{"compound": "Sr3Ca3GeO8", "space_group": "C2/m", "method": "vdW-DF3-opt2", "E_mix (ref. Ca₆GeO₈ and Sr₆GeO₈, both Fm3̄m) [meV per atom]": 31.54}